ZnS (P3m1, #156) / DFT-r2SCAN / C11 132 GPa / C12 58.2 GPa / C13 45.4 GPa / C33 147 GPa / C44 30.7 GPa / C14 -8.0 GPa
Pt$_3$Au$_2$Ga$_2$ (R$\bar{3}$m, #166) / DFT-HSE06 / theoretical electronic band gap 0.0 eV
LiLa2O3H (Immm), +4.5% shear strain between [100] and [010] / PET-OMat-S (machine-learned potential) / strain energy 4.061 meV atom⁻¹ / τ 2.353 GPa
(010) K$_3$F$_2$Br surface (Immm, #71), t$_{film}$ = 13.1 Å / HSE12 / conduction band minimum below the vacuum level 0.8 eV
tetragonal NdVO$_4$ / DFT-HSE06 (remark: 4f levels left out) / theoretical E$_g$^dir 4.52 eV [lab value: band gap = 3.72 eV (zircon, single crystal, optical absorption)]
AgFe2Cl8 (C2/m) / r2SCAN+U+rVV10 / magnetization M 0.0 μ_B/atom
Nd2CoPtO6 (P21/c) / r2SCAN+U / C44 82.9 GPa / C55 55.0 GPa / C66 63.1 GPa / C15 -9.0 GPa / C25 -3.5 GPa / C35 10.0 GPa
WPd12Zn3 (P4/mmm) / DFT-r2SCAN / unscreened Drude plasma energy 3.40 eV / minimum Drude plasma frequency over polarization directions 2.17 eV / Q$_{LSP}$ (−ε′/ε″) at 633 nm 0.54 / solar-weighted absorptance of an optically thick sample 34 % / daylight transmittance of a 10 nm film 21 % / hyperbolic bandwidth 0.00 eV
Pr$_2$TiO$_5$ (Pnma, #62) / DFT-r2SCAN / atomic volume 15 Å^3/atom
Sc$_4$CoNi$_3$Ga$_8$ (Cm, #8) / HSEsol / theoretical electronic band gap 0.0 eV
Mn$_4$Ni$_{15}$Zn (P4/mmm, #123) / DFT-r2SCAN / (ρλ)_max (worst transport axis) 13.7 ×10⁻¹⁶ Ω m² / transport spin polarization 49 %
Sr2TiRuO6 (I4/m), at 10 GPa / DFT-r2SCAN / lowest optical-branch frequency at the BZ center (negative for an imaginary mode) 45.43 cm-1
LuAgCu$_3$In$_3$Si$_4$S$_{16}$ (P$\bar{4}$, #81) / DFT-r2SCAN / theoretical electronic band gap 1.9 eV
ringwoodite (Mg$_2$SiO$_4$), substitutional Al impurity at the Si site (AlSi), at the allowed chemical potentials that minimize its formation energy / r2SCAN with HSE06 band edges (remark: further charges may be stable) / formation energy (E$_F$ = E$_g$/2) 0.04 eV
Ba$_2$PbUO$_6$ (Fm$\bar{3}$m, #225) / DFT-r2SCAN (remark: has imaginary modes; without LO-TO splitting) / ω$_{max}$(Γ) 727 cm-1
crystalline HfTaC2 on amorphous ZrO2 / r2SCAN with HSE06 band edges (remark: a learned potential made the glass; doubtful) / hole barrier height 3.92 eV